When Ba₃C (space group P6₃/mcm) is calculated with AM05, the cell volume V (8 atoms) is 334.2 Å³.
We ran PET-OMat-S (machine-learned potential) on CuPtNi₂Al₄ (space group C2/m) and found that its cell volume V is 208.4 Å³ and its number of formula units Z is 2.